[r2SCAN+rVV10] Fr2SnCl6 (space group Fm-3m): electron DOS effective mass = 0.59 mₑ, effective density of states in the conduction band at room temperature = 1.1e+19 cm⁻³, energy separation between the two lowest conduction bands = 3.51 eV, m_h = 3.0 mₑ, hole density-of-states effective mass = 10 mₑ, effective density of states in the valence band at room temperature = 8.4e+20 cm⁻³
[r2SCAN+rVV10] carbonyl diazide (CON6) (space group Pnma): electron DOS effective mass = 9.9 mₑ, effective density of states in the conduction band at room temperature = 7.8e+20 cm⁻³, energy separation between the two lowest conduction bands = 0.00 eV, m_h = 3.8 mₑ, hole density-of-states effective mass = 8.5 mₑ, effective density of states in the valence band at room temperature = 6.2e+20 cm⁻³
[r2SCAN+U] Na2Fe(CO3)(SO4) (space group P2_1/m): electron DOS effective mass = 21 mₑ, effective density of states in the conduction band at room temperature = 2.4e+21 cm⁻³, energy offset of the next same-spin conduction band = 0.00 eV, hole density-of-states effective mass = 20 mₑ, effective density of states in the valence band at room temperature = 2.2e+21 cm⁻³, valence-band separation E_v1 − E_v2 within the VBM spin channel = 0.04 eV
[r2SCAN+rVV10] Na3Sc3PaSe8 (space group R-3m): electron DOS effective mass = 1.8 mₑ, effective density of states in the conduction band at room temperature = 6e+19 cm⁻³, energy offset of the next same-spin conduction band = 0.00 eV, hole density-of-states effective mass = 16 mₑ, effective density of states in the valence band at room temperature = 1.7e+21 cm⁻³, valence-band separation E_v1 − E_v2 within the VBM spin channel = 1.59 eV
[r2SCAN+rVV10] Ba6Ge2NF (space group P2_1/c): electron DOS effective mass = 0.73 mₑ, effective density of states in the conduction band at room temperature = 1.6e+19 cm⁻³, energy separation between the two lowest conduction bands = 0.14 eV, m_h = 0.82 mₑ, hole density-of-states effective mass = 2.3 mₑ, effective density of states in the valence band at room temperature = 8.8e+19 cm⁻³
[r²SCAN] LiHgPuO5 (space group C2/c): electron DOS effective mass = 7.6 mₑ, effective density of states in the conduction band at room temperature = 5.3e+20 cm⁻³, energy offset of the next same-spin conduction band = 0.12 eV, m_h = 3.5 mₑ, hole density-of-states effective mass = 5.9 mₑ, effective density of states in the valence band at room temperature = 3.6e+20 cm⁻³
[r²SCAN] Eu3AuO6 (space group P-1): electron DOS effective mass = 16 mₑ, effective density of states in the conduction band at room temperature = 1.7e+21 cm⁻³, energy offset of the next same-spin conduction band = 0.01 eV, exchange splitting between the conduction band minima of the two spin channels = 1.65 eV, m_h = 2.5 mₑ, hole density-of-states effective mass = 2.8 mₑ
[r2SCAN+rVV10] La2AgGaSe5 (space group Cmc2_1): electron DOS effective mass = 0.68 mₑ, effective density of states in the conduction band at room temperature = 1.4e+19 cm⁻³, energy separation between the two lowest conduction bands = 0.30 eV, m_h = 1.6 mₑ, hole density-of-states effective mass = 3.6 mₑ, effective density of states in the valence band at room temperature = 1.7e+20 cm⁻³